DFT results

r2SCAN predicts that Mg3Zn5Ga2 [C2/c] has a density of states at the Fermi energy of 0.27 per eV per atom.
r2SCAN+rVV10 and r2SCAN gives CsCl-type strontium telluride [Pm-3m, cubic] a Fröhlich coupling constant α for electrons of 1.71, an Eb (electron polaron) of 32 meV, an electron polaron effective mass of 0.51 m_0, a hole polaron coupling constant (Froehlich alpha) of 1.62, an Eb (hole polaron) of 31 meV and an effective mass of the hole polaron of 0.41 m_0.
r2SCAN predicts that orthorhombic intermetallic Ba3SrAl8 [Pmm2, orthorhombic] has a formation energy per atom of -0.29 eV/atom.
r2SCAN predicts that monoclinic intermetallic YMgZn11 [C2/m, monoclinic] has a bulk modulus B0 of 85 GPa.
r2SCAN+SOC gives Hf3Pt4Bi2Sb2 [I-42m] (remark: The undoped crystal's own electrons and holes change the coefficient by 10 μV/K or more up to 10¹⁸ per cm³ at 600 K and up to 10¹⁹ at 900 K, and the second set's often at heavier doping and lower temperature too. Those values, of which some even have their sign reversed, hang on the gap, and on giving electrons and holes the same relaxation time. HSE06 gives these bands a gap of 0.71 eV) an intrinsic carrier density at 300 K of 3.7e+14 per cm³, an intrinsic carrier density at 600 K of 2.4e+17 per cm³ and an intrinsic carrier density at 900 K of 3e+18 per cm³.
r2SCAN gives tetragonal cobalt ruthenium silicide Co2RuSi2 [I4/mmm, tetragonal] (+2% biaxial strain in the (001) plane, other dimensions held) a mean density of states in a window of roughly ±0.2 eV centred on EF of 0.527 states/eV per atom, a spin polarization P close to the Fermi level of -62.03 %, a largest on-site spin moment of 1.379 μB, an elastic strain energy of -20.01 meV per atom and an average in-plane stress (tensile positive) of 4.686 GPa.
r2SCAN gives triclinic Na2GeOsO6 [P1, triclinic] an n-type DOS effective mass of 7.3 m_0, a NC (300 K) of 5e+20 per cm³, an energy separation to the next conduction band of the same spin of 0.13 eV, a mh* of 6.2 m_0, a mdh* of 9.3 m_0 and an effective density of states in the valence band at 300 K of 7.1e+20 per cm³.
r2SCAN gives a random alloy of Ta0.25Ti0.75B2 [P6/mmm] a formation energy per atom of -1.04 eV/atom.